Simulation summary

r²SCAN predicts that AlTa3N6 [Pnma] has a cell volume V (40 atoms) of 462.0 Å³.

PET-MAD-S 1.6 (machine-learned potential) gives Ga2AsBi [I-42d] a conventional cell volume of 433.0 Å³, a number of formula units Z of 4 and a volume per atom of 27.06 Å³.

r²SCAN gives CoTe [P6_3/mmc] a cell volume V (Z = 2) of 74.64 Å³.

r2SCAN+rVV10 predicts that NiSnSe [Pca21] has a unit cell volume (12 atoms) of 219.7 Å³.

PET-MAD-S 1.6 (machine-learned potential) predicts that Na2Hg2CaBi2 [R-3m] has a unit cell volume (hexagonal axes, 21 atoms) of 627.3 Å³.

GGA-PBEsol gives TaMn4Ru [F-43m] a volume of the unit cell (24 atoms) of 287.9 Å³.

r²SCAN predicts that BaSr2O3 [Immm] has a unit cell volume (Z = 2) of 234.6 Å³.

MACE-MPA-0 (machine-learned potential) predicts that La3Se2S [Immm] has a volume of the unit cell of 328.1 Å³, a number of atoms in the cell of 12 and a volume per atom of 27.34 Å³.

GGA-PBEsol gives RbBaP [F-43m] a volume of the conventional unit cell of 454.7 Å³ and a number of atoms in the cell of 12.

GGA-PBEsol predicts that Zr3Ti2Sn3 [P63/mcm] has a unit cell volume of 325.9 Å³, a number of formula units Z of 2 and a volume per atom of 20.37 Å³.

GGA-PBE gives MgCo2 [Fd-3m] a volume of the unit cell (24 atoms) of 321.6 Å³ and a volume per atom of 13.40 Å³.

r²SCAN gives Sr3Ge2O7 [I4/mmm] a volume of the unit cell of 291.4 Å³ and a number of formula units Z of 2.

Stillinger-Weber (force field) predicts that Cd2Hg4S3Se3 [Cm] has a unit cell volume of 635.3 Å³ and a number of formula units Z of 2.

LDA predicts that WS3 [Pm-3m] has a unit cell volume of 97.29 Å³ and a number of formula units Z of 1.

r2SCAN+rVV10 gives AgScSe2 [P-3m1] a unit-cell volume (4 atoms) of 85.72 Å³.

LDA predicts that hexagonal diamond Si [P63/mmc] has a volume of the unit cell (4 atoms) of 78.22 Å³ and a volume per atom of 19.56 Å³.